formula & space group & functional & remark & result \\
\hline
C4H8I2N4Zn & P2_1/c & r2SCAN+rVV10 & - & energy above hull 192 meV/atom; cohesive energy 4.04 eV/atom; density 2.70 g/cm³; formation energy with spin-orbit coupling -0.184 eV/atom \\
Ca3Cu3(PO4)4 & P21/c & r2SCAN+U & - & energy above hull 0.0 meV/atom; density 3.60 g/cm³ \\
CsRb2LaI6 (cesium rubidium lanthanum iodide) & R3 & r2SCAN+rVV10 & - & energy above hull 78 meV/atom; cohesive energy 3.25 eV/atom; density 3.73 g/cm³; formation energy with spin-orbit coupling -1.694 eV/atom \\
Ca7Mg2N6 (calcium magnesium nitride) & C2/m & r²SCAN & - & energy above hull 81 meV/atom; cohesive energy 4.00 eV/atom; density 2.82 g/cm³ \\
K2LiEuCl6 & Fm-3m & r2SCAN+rVV10 & - & energy above hull 73 meV/atom; cohesive energy 3.64 eV/atom; density 2.76 g/cm³ \\
VO5P & C2/m & r2SCAN+rVV10 & - & energy above hull 23 meV/atom; cohesive energy 5.70 eV/atom; density 3.35 g/cm³ \\
NaNdCu2F8 (sodium neodymium copper fluoride) & I422 & r²SCAN & 4f levels left out & energy above hull 4 meV/atom; density 4.78 g/cm³; net moment without 4f moments 0.00 μB per formula unit \\
Ba4PaIr3O12 (barium protactinium iridium oxide) & R-3m & r²SCAN & - & energy above hull 0.0 meV/atom; cohesive energy 5.89 eV/atom; density 8.73 g/cm³; formation energy with spin-orbit coupling -2.404 eV/atom \\
Na5PaO5 (sodium protactinium oxide) & C2/m & r²SCAN & - & energy above hull 0.0 meV/atom; cohesive energy 4.77 eV/atom; density 4.43 g/cm³; formation energy with spin-orbit coupling -2.416 eV/atom \\
In2Fr2As2O & C2/m & r2SCAN+rVV10 & - & energy above hull 0.0 meV/atom; density 6.59 g/cm³; formation energy with spin-orbit coupling -0.915 eV/atom \\
K2NaBP2 & C2/m & r2SCAN+rVV10 & - & energy above hull 0.0 meV/atom; cohesive energy 3.26 eV/atom; density 1.81 g/cm³ \\
Tl2MgPo2 & Ibam & r2SCAN+rVV10 & - & energy above hull 18 meV/atom; cohesive energy 2.70 eV/atom; density 7.86 g/cm³; formation energy with spin-orbit coupling -0.310 eV/atom \\
Sr5As3O12F apatite & - & r²SCAN & - & energy above hull 0.0 meV/atom; cohesive energy 5.17 eV/atom; density 4.51 g/cm³ \\
Sr2MnP3O11 & P2_1/c & r2SCAN+U & - & energy above hull 0.0 meV/atom; density 3.85 g/cm³ \\
Li6Be3B4O12 & P-1 & r²SCAN & - & energy above hull 0.0 meV/atom; cohesive energy 5.82 eV/atom; density 2.37 g/cm³ \\
V3P6O20 & C222_1 & r2SCAN+U & - & energy above hull 29 meV/atom; density 2.68 g/cm³ \\
KLi2Bi3Se6 (potassium lithium bismuth selenide) & C2/m & r2SCAN+rVV10 & - & energy above hull 32 meV/atom; cohesive energy 3.16 eV/atom; density 6.04 g/cm³; formation energy with spin-orbit coupling -0.756 eV/atom \\
Na3AgO2 (sodium silver oxide) & Ibam & r²SCAN & - & energy above hull 0.0 meV/atom; cohesive energy 3.13 eV/atom; density 4.00 g/cm³ \\
Ba2Cu2PtO6 (barium copper platinum oxide) & R-3m & r²SCAN & - & energy above hull 108 meV/atom; cohesive energy 4.65 eV/atom; density 7.25 g/cm³; formation energy with spin-orbit coupling -1.520 eV/atom \\
Rb2KMg2F7 (rubidium potassium magnesium fluoride) & I4/mmm & r²SCAN & - & energy above hull 1 meV/atom; cohesive energy 4.45 eV/atom; density 3.70 g/cm³ \\
Ba-Pd compound Ba4Pd & I4/mmm & r2SCAN+rVV10 & - & energy above hull 8 meV/atom; cohesive energy 2.92 eV/atom; states at Fermi level 0.62 per eV per atom; density 4.10 g/cm³ \\
CsPu2F8 & C2/m & r²SCAN & - & energy above hull 0.0 meV/atom; cohesive energy 5.20 eV/atom; density 7.10 g/cm³; formation energy with spin-orbit coupling -3.898 eV/atom \\
Rb2CaV2O7 (rubidium calcium vanadium oxide) & P2_1/c & r²SCAN & - & energy above hull 0.0 meV/atom; cohesive energy 5.47 eV/atom; density 3.40 g/cm³ \\
Ce2BiH3 (cerium bismuth hydride) & C2/m & r²SCAN & - & energy above hull 22 meV/atom; cohesive energy 3.68 eV/atom; density 7.38 g/cm³ \\